DFT results

## Tm2CuS2O14Te2 (space group P-1)
r²SCAN results
rms displacement along one axis at 298 K (Tm): 0.077 Å
rms displacement along one axis at 298 K (Cu): 0.083 Å
rms displacement along one axis at 298 K (Te): 0.077 Å
rms displacement along one axis at 298 K (S): 0.079 Å
rms displacement along one axis at 298 K (O): 0.102 Å

## CuGaGeTe4 (space group I-4)
r2SCAN+rVV10 results
rms displacement along one axis at 298 K (Cu): 0.127 Å
rms displacement along one axis at 298 K (Ga): 0.116 Å
rms displacement along one axis at 298 K (Ge): 0.105 Å
rms displacement along one axis at 298 K (Te): 0.110 Å

## K2Na2CeO4 (space group C2/m)
r²SCAN results
rms displacement along one axis at 298 K (K): 0.120 Å
rms displacement along one axis at 298 K (Na): 0.108 Å
rms displacement along one axis at 298 K (Ce): 0.078 Å
rms displacement along one axis at 298 K (O): 0.101 Å

## GaAgSiSe4 (space group I-4)
r2SCAN+rVV10 results
rms displacement along one axis at 298 K (Ag): 0.157 Å
rms displacement along one axis at 298 K (Ga): 0.110 Å
rms displacement along one axis at 298 K (Si): 0.106 Å
rms displacement along one axis at 298 K (Se): 0.117 Å

## TaY2LaO7 (space group Cmcm)
r²SCAN results
rms displacement along one axis at 298 K (La): 0.071 Å
rms displacement along one axis at 298 K (Y): 0.066 Å
rms displacement along one axis at 298 K (Ta): 0.056 Å
rms displacement along one axis at 298 K (O): 0.078 Å

## Li3AsO4 (space group Pmn21)
r²SCAN results
rms displacement along one axis at 298 K (Li): 0.105 Å
rms displacement along one axis at 298 K (As): 0.071 Å
rms displacement along one axis at 298 K (O): 0.088 Å

## Ca2GaMoO6 (space group P21/c)
r2SCAN+U results
rms displacement along one axis at 298 K (Ca): 0.082 Å
rms displacement along one axis at 298 K (Ga): 0.062 Å
rms displacement along one axis at 298 K (Mo): 0.054 Å
rms displacement along one axis at 298 K (O): 0.079 Å

## MnMg6Se8 (space group Fm-3m)
r²SCAN results
rms displacement along one axis at 298 K (Mg): 0.106 Å
rms displacement along one axis at 298 K (Mn): 0.085 Å
rms displacement along one axis at 298 K (Se): 0.090 Å

## Tm2ZnS4 (space group Pnma)
r²SCAN results
rms displacement along one axis at 298 K (Tm): 0.092 Å
rms displacement along one axis at 298 K (Zn): 0.109 Å
rms displacement along one axis at 298 K (S): 0.094 Å